Simulation summary

With r2SCAN, we obtain for ZnAuF5 [P-1] a bulk over shear modulus of 1.95, a longitudinal sound speed of 3.29 km/s, a transverse sound speed of 1.82 km/s, a mean sound speed of 2.03 km/s, a Debye temperature of 251 K and a minimum lattice thermal conductivity of 0.67 W/(m K).

Calculations on TiNi5As [P4/mmm] with r2SCAN (remark: metallic, and in good metals electrons carry most of the heat) yield a bulk over shear modulus of 2.80, a longitudinal sound speed of 5.84 km/s, a transverse sound speed of 2.88 km/s, a mean sound speed of 3.23 km/s, a Debye temperature of 417 K and a minimum lattice thermal conductivity of 1.2 W/(m K).

With r2SCAN, we obtain for Sr2GdSbO6 [P21/c] a bulk over shear modulus of 1.94, a longitudinal sound speed of 6.12 km/s, a transverse sound speed of 3.38 km/s, a mean sound speed of 3.77 km/s, a Debye temperature of 462 K and a minimum lattice thermal conductivity of 1.2 W/(m K).

Calculations on MgV4S8 [P-1] with r2SCAN yield a bulk over shear modulus of 1.52, a longitudinal sound speed of 5.71 km/s, a transverse sound speed of 3.38 km/s, a mean sound speed of 3.75 km/s, a Debye temperature of 423 K and a minimum lattice thermal conductivity of 1.0 W/(m K).

Calculations on LaYSn6 [P4/mmm] with r2SCAN (remark: metallic, and in good metals electrons carry most of the heat) yield a bulk over shear modulus of 2.77, a longitudinal sound speed of 3.51 km/s, a transverse sound speed of 1.73 km/s, a mean sound speed of 1.95 km/s, a Debye temperature of 194 K and a minimum lattice thermal conductivity of 0.43 W/(m K).

Calculations on Ca3AgIn3Sn2 [P-62m] with r2SCAN (remark: metallic, and in good metals electrons carry most of the heat) yield a bulk over shear modulus of 1.60, a longitudinal sound speed of 3.98 km/s, a transverse sound speed of 2.32 km/s, a mean sound speed of 2.58 km/s, a Debye temperature of 258 K and a minimum lattice thermal conductivity of 0.54 W/(m K).

With r2SCAN, we obtain for DyMn2Si2 [I4/mmm] (remark: metallic, and in good metals electrons carry most of the heat) a bulk over shear modulus of 1.45, a longitudinal sound speed of 6.01 km/s, a transverse sound speed of 3.60 km/s, a mean sound speed of 3.99 km/s, a Debye temperature of 474 K and a minimum lattice thermal conductivity of 1.2 W/(m K).

Calculations on AgBiCoF6 [P-31c] with r²SCAN+U yield a bulk over shear modulus of 3.93, a longitudinal sound speed of 3.24 km/s, a transverse sound speed of 1.41 km/s, a mean sound speed of 1.60 km/s, a Debye temperature of 191 K and a minimum lattice thermal conductivity of 0.55 W/(m K).

Calculations on C6H14Cl6N2Pt [R-3m] with r²SCAN+rVV10 yield a bulk over shear modulus of 2.40, a longitudinal sound speed of 3.47 km/s, a transverse sound speed of 1.80 km/s, a mean sound speed of 2.01 km/s, a Debye temperature of 270 K and a minimum lattice thermal conductivity of 0.80 W/(m K).

Calculations on NaBa4B10O18ClF2 [P21/c] with r2SCAN yield a bulk over shear modulus of 2.23, a longitudinal sound speed of 5.68 km/s, a transverse sound speed of 3.01 km/s, a mean sound speed of 3.37 km/s, a Debye temperature of 434 K and a minimum lattice thermal conductivity of 1.2 W/(m K).

With r2SCAN, we obtain for WNi5Zn4 [P4/mmm] (remark: metallic, and in good metals electrons carry most of the heat) a bulk over shear modulus of 2.22, a longitudinal sound speed of 5.40 km/s, a transverse sound speed of 2.86 km/s, a mean sound speed of 3.20 km/s, a Debye temperature of 418 K and a minimum lattice thermal conductivity of 1.2 W/(m K).

With r2SCAN, we obtain for Sr3YRhO6 [R-3c] a bulk over shear modulus of 1.81, a longitudinal sound speed of 5.93 km/s, a transverse sound speed of 3.34 km/s, a mean sound speed of 3.72 km/s, a Debye temperature of 457 K and a minimum lattice thermal conductivity of 1.2 W/(m K).

Calculations on KNH2 [P21/m] with r²SCAN+rVV10 yield a bulk over shear modulus of 1.78, a longitudinal sound speed of 4.51 km/s, a transverse sound speed of 2.56 km/s, a mean sound speed of 2.84 km/s, a Debye temperature of 363 K and a minimum lattice thermal conductivity of 0.98 W/(m K).

Calculations on Mn2VO6 [P42/mnm] with r²SCAN+U yield a bulk over shear modulus of 1.87, a longitudinal sound speed of 9.05 km/s, a transverse sound speed of 5.05 km/s, a mean sound speed of 5.63 km/s, a Debye temperature of 791 K and a minimum lattice thermal conductivity of 2.4 W/(m K).

Calculations on NiPt8Al2 [C2/m] with r2SCAN (remark: metallic, and in good metals electrons carry most of the heat) yield a bulk over shear modulus of 3.38, a longitudinal sound speed of 4.31 km/s, a transverse sound speed of 1.98 km/s, a mean sound speed of 2.24 km/s, a Debye temperature of 272 K and a minimum lattice thermal conductivity of 0.77 W/(m K).

Calculations on SrTa2Ir2 [I4/mmm] with r2SCAN (remark: metallic, and in good metals electrons carry most of the heat) yield a bulk over shear modulus of 2.34, a longitudinal sound speed of 4.14 km/s, a transverse sound speed of 2.16 km/s, a mean sound speed of 2.42 km/s, a Debye temperature of 259 K and a minimum lattice thermal conductivity of 0.61 W/(m K).